{"compound": "YbPdPb", "space_group": "P-62m", "system": "(11-21) surface, ending in Pd over Pb and, on the other side, ending in 2 Pd over 2 Yb", "method": "DFT (r2SCAN)", "average surface energy [J/m²]": 0.82, "mean tensile surface stress averaged over in-plane directions [N/m]": 1.1}
{"compound": "A-site-ordered perovskite PrCu3Ru4O12(110)", "system": "terminated by 2 O, with O beneath", "method": "DFT (r2SCAN)", "average surface energy [J/m²]": 1.57, "mean tensile surface stress averaged over in-plane directions [N/m]": 1.3}
{"compound": "YAgSb2", "space_group": "P4/nmm", "system": "(001) surface, ending in 2 Sb over Y and, on the other side, ending in Y over Sb", "method": "DFT (r2SCAN)", "average surface energy [J/m²]": 0.91, "mean tensile surface stress averaged over in-plane directions [N/m]": -0.2}
{"compound": "Cu2ZnSnTe3Se(110)", "space_group": "Cm, No. 8", "system": "Te-terminated, with Zn beneath and, on the other side, Cu-terminated, with Te beneath", "method": "r²SCAN+rVV10", "average surface energy [J/m²]": 0.67, "mean tensile surface stress averaged over in-plane directions [N/m]": 0.8}
{"compound": "LuNi4Cd(111)", "space_group": "F-43m, No. 216", "system": "Cd-terminated, with Ni beneath and, on the other side, terminated by 3 Ni, with Lu beneath", "method": "DFT (r2SCAN)", "average surface energy [J/m²]": 1.94, "mean tensile surface stress averaged over in-plane directions [N/m]": 1.3}
{"compound": "Mn2CoSn", "space_group": "Imm2", "system": "(001) surface, ending in MnSn over Co and, on the other side, ending in Mn over Co", "method": "DFT (r2SCAN)", "average surface energy [J/m²]": 1.31, "mean tensile surface stress averaged over in-plane directions [N/m]": 1.2}
{"compound": "YScMg2Ag4(0001)", "space_group": "R-3m, No. 166", "system": "Y-terminated, with Ag beneath and, on the other side, Ag-terminated, with Mg beneath", "method": "DFT (r2SCAN)", "average surface energy [J/m²]": 1.14, "mean tensile surface stress averaged over in-plane directions [N/m]": 1.5}
{"compound": "Ba6Fe8S15(101)", "space_group": "I4/m, No. 87", "system": "Fe-terminated, with 3 S beneath and, on the other side, S-terminated, with BaFeS2 beneath", "method": "DFT (r2SCAN)", "average surface energy [J/m²]": 0.53, "mean tensile surface stress averaged over in-plane directions [N/m]": 0.3}
{"compound": "Heusler GdAg2In(100)", "system": "terminated by 2 Ag, with GdIn beneath and, on the other side, GdIn-terminated, with 2 Ag beneath", "method": "DFT (r2SCAN)", "average surface energy [J/m²]": 1.19, "mean tensile surface stress averaged over in-plane directions [N/m]": 1.7}
{"compound": "cubic Laves phase LaIr2(100)", "system": "La-terminated, with 2 Ir beneath and, on the other side, terminated by 2 Ir, with La beneath", "method": "DFT (r2SCAN)", "average surface energy [J/m²]": 1.86, "mean tensile surface stress averaged over in-plane directions [N/m]": 2.0}
{"compound": "MgAg2In(100)", "space_group": "Fm-3m, No. 225", "system": "MgIn-terminated, with 2 Ag beneath and, on the other side, terminated by 2 Ag, with MgIn beneath", "method": "DFT (r2SCAN)", "average surface energy [J/m²]": 1.00, "mean tensile surface stress averaged over in-plane directions [N/m]": 1.4}
{"compound": "defect chalcopyrite ZnGa2S4(110)", "space_group": "I-4, No. 82", "system": "terminated by a half layer of GaS2, with ZnGaS2 beneath", "method": "DFT (r2SCAN)", "average surface energy [J/m²]": 0.69, "position of filled surface states above the valence band edge [eV]": 0.92, "mean tensile surface stress averaged over in-plane directions [N/m]": 0.0}